DFT results

| Compound | Symmetry | Case | Functional | Remark | Result | observed |
|---|---|---|---|---|---|---|
| NdS(100) [Fm3̄m] deposited on CdSe(100) [F4̄3m] | - | - | r2SCAN+rVV10 | - | shortest interatomic distance across the interface 2.90 angstrom; interface dipole -1.65 eV | - |
| hexagonal ordered ThMg₁.₅Cd₀.₅ | #194 | - | r2SCAN+rVV10 | - | rigidity modulus 35 GPa; Young's modulus E 86 GPa | - |
| Sc3Rh4Al | R-3m | - | DFT (r2SCAN) | - | density of states at the Fermi level 0.18 per eV per atom | - |
| CsLiHfSe3 | P21/m | - | r2SCAN+rVV10 | - | Cs 5p orbital occupancy per atom 6.0; centre of gravity of the occupied Cs 5p states with respect to the top of the valence band -8.22 eV; Hf 5d orbital occupancy per atom 2.6; Se 4p orbital occupancy per atom 4.9; centre of gravity of the occupied Se 4p states with respect to the top of the valence band -1.95 eV | - |
| Ca2AsPS6 | R3 | - | HSE06+D3 | - | calculated direct gap E_g,dir 3.561 eV | - |
| monoclinic C₂H₆Zn | #14 | - | r2SCAN+rVV10 | - | energy above hull (E_hull) 157 meV atom⁻¹; cohesive energy E_c 3.52 eV per atom; ρ 1.92 g/cm3 | - |
| Im-3m W(100) on R-3c Al2O3(01-12), fit 2 | - | - | r2SCAN+rVV10 | this method failed a lab check: work of separation | W_sep 2.20 J/m2 | - |
| MgScAlTe4 | I-4 | -1% uniaxial strain along [110] | SevenNet-0 (machine-learned potential) | - | atomic volume 34.8 Å3/atom | - |
| tetragonal ScZrAuIn | #99 | - | DFT (r2SCAN) | - | imaginary part of the interband dielectric function at 0.5 eV 76; imaginary part of the interband dielectric function at 0.75 eV 51; imaginary part of the interband dielectric function at 1 eV 32; imaginary part of the interband dielectric function at 1.25 eV 21; imaginary part of the interband dielectric function at 1.5 eV 18; imaginary part of the interband dielectric function at 2 eV 14 | - |
| tetragonal Sr₂Pt₄BiSb₃ | #115 | - | hybrid DFT (HSE06) | - | calculated electronic band gap 0.00 eV | - |
| Y3CuO6 | P-1 | holes | HSE06 with spin–orbit coupling | - | maximum S²σ/τ at 300 K 24 ×10¹⁰ W/(m K² s); maximum S²σ/τ at 600 K 37 ×10¹⁰ W/(m K² s); maximum S²σ/τ at 900 K 47 ×10¹⁰ W/(m K² s) | - |
| Ti₃AlC(100) [Pm3̄m] deposited on CoCr₂O₄(100) [Fd3̄m] | - | - | r2SCAN+rVV10 | - | shortest interatomic distance across the interface 1.93 angstrom; interface dipole -0.46 eV | - |
| monoclinic Ca₆Ag₂P | #14 | - | DFT (r2SCAN) | - | free-carrier plasma frequency 2.25 eV; √⟨v_F²⟩ 3.75 ×10⁵ m/s; ρλ 38.6 ×10⁻¹⁶ Ω m²; minimum unscreened plasma frequency 2.03 eV; maximum plasma frequency 2.36 eV; electrical resistivity times electron mean free path (ρ·λ) for transport along the best axis 35.1 ×10⁻¹⁶ Ω m² | - |
| hexagonal Pa₂ZrN₃ | #194 | - | DFT (r2SCAN) | - | net magnetization 0.00 Bohr magnetons per atom | - |
| Tutton's salt Rb₂Ni(SO₄)₂·6H₂O | - | - | r2SCAN+U | - | absolute value of eQV_zz/h at the nickel nucleus 10.9 MHz; max. NQR freq. (Ni) 5.61 MHz; principal EFG component V_zz at the S site -0.63 ×10²¹ V/m²; asymmetry parameter η of the S EFG tensor 0.70; absolute value of eQV_zz/h at the sulfur nucleus 1.06 MHz; max. NQR freq. (S) 0.572 MHz | - |
| a-HfO₂ with a largely disordered AuSc overlayer, with 4.5 interfacial O atoms per nm² | - | - | r2SCAN with HSE06 band edges | a learned potential made the glass; doubtful | hole barrier height 4.63 eV | - |
| AgCd2GaSe4 | Cm | - | r2SCAN+rVV10 | - | hole effective mass along b 0.19 m_e; hole effective mass along c 1.8 m_e; effective hole mass m_h along the reciprocal axis a* 10 m_e | - |
| orthorhombic MgCu₂TiTe₄ | #25 | - | N12 | doubtful: it includes the strain energy of another functional's geometry | energy relative to the I4̄2m ordering 28.30 meV atom⁻¹ | - |
| monoclinic LaAu₉Ga₃ | #12 | - | DFT (r2SCAN) | - | volume-normalized absorption cross section of a small nanosphere in water (400–700 nm) 20 μm²/μm³; volume-normalized absorption cross section of a small nanosphere in water (700–1350 nm) 3.4 μm²/μm³ | - |
| orthorhombic La₇Sn₃C₂ | #65 | - | DFT (r2SCAN) | - | average interband dielectric loss factor ε″ over the 800–2500 nm band 21 | - |
| orthorhombic In₂Al₂NP₃ | #25 | +1.5% uniaxial strain along [010] | PET-OMAD-S (machine-learned potential) | - | atomic volume 19.9 Å3/atom | - |
| GaSe(0001) [P6̄m2] deposited on BaMg₂Bi₂(0001) [P3̄m1] | - | - | r2SCAN+rVV10 | - | W_sep 0.272 J/m2; shortest interatomic distance across the interface 3.09 angstrom; interface dipole -0.194 eV | - |
| orthorhombic NaGe₂N₃ | #36 | - | r2SCAN+rVV10 | - | bulk modulus B 155 GPa | - |
| cubic MnCo | #221 | (210) facet | DFT (r2SCAN) | - | γ_surf 2.39 J/m2 | - |
| Pt₂Si₃(0001) [P6₃/mmc] deposited on V₂AlC(0001) [P6₃/mmc] | - | - | r2SCAN+rVV10 | - | W_sep 4.35 J/m2; shortest interatomic distance across the interface 2.39 angstrom; interfacial contact potential -0.41 eV | - |
| tetragonal BeSeO₄ | #82 | - | DFT (r2SCAN) | - | ρ 3.27 g/cm3; formation energy ΔE_cp relative to the most competing phases -63 meV atom⁻¹; cohesive energy E_c 4.38 eV per atom | - |
| MoTe₂(0001) [P6₃/mmc]/RbLuS₂(0001) [R3̄m] heterojunction | - | - | r2SCAN+rVV10 with HSE06 band edges | - | valence band step from RbLuS₂ to MoTe₂ -0.599 eV; conduction band step from RbLuS₂ to MoTe₂ -2.62 eV | - |
| trigonal Ba₂LuScH₂O₄ | #152 | - | an estimate of Ce³⁺'s light (r2SCAN+U ΔSCF and a learned potential's force constants) | - | predicted Stokes shift ΔS of the Ce³⁺ activator 0.33 eV; estimated spectral width of each of the two luminescence bands of trivalent cerium at 300 K 293 meV | - |
| orthorhombic NaBO₂ | #36 | +1.5% uniaxial strain along [010] | hybrid DFT (HSE06) | - | lattice parameter a 4.017 angstrom; b lattice parameter 11.73 angstrom; c 4.456 angstrom; ρ 2.082 g/cm3; average nearest-neighbor distance 1.581 angstrom; shortest Na nearest-neighbour distance 2.281 angstrom | unstrained NaBO2 (hexagonal, R-3c): density = 2.464 g/cm³ |
| In5Se8 | F-43m | - | r2SCAN+rVV10 | - | spin polarization at the Fermi level -21 % | - |
| monoclinic RuCuAl₄ | #12 | - | PET-OMat-S (machine-learned potential) | doubtful: it relaxed to a cell whose proportions differ from the given one's by over 8% | G_VRH 42.31 GPa; E_VRH 113.7 GPa; Poisson's ratio (Voigt–Reuss–Hill average) 0.344; polycrystalline longitudinal sound velocity 5.801 km s⁻¹; transverse elastic wave velocity in the polycrystal 2.830 km s⁻¹; Debye temperature from elastic constants 390.2 K | - |
| tetragonal RhPt₂Zn₃ | #123 | - | r2SCAN+rVV10 | - | atomic volume 13.6 Å3/atom | - |